Simulation summary

cinnabar-type HgTe / r²SCAN / cell volume 196.6 Å³ / number of formula units Z 3 / volume per atom 32.76 Å³
ThTeS (space group P4/nmm) / r²SCAN / unit cell volume (Z = 2) 163.9 Å³ / volume per atom 27.31 Å³
ZnSiN₂ (space group I4̄2d, tetragonal) / PBEsol / conventional cell volume (Z = 4) 163.7 Å³
ZnHg₂Te₃ (space group I4̄m2, tetragonal) / PBEsol / unit cell volume (Z = 2) 387.5 Å³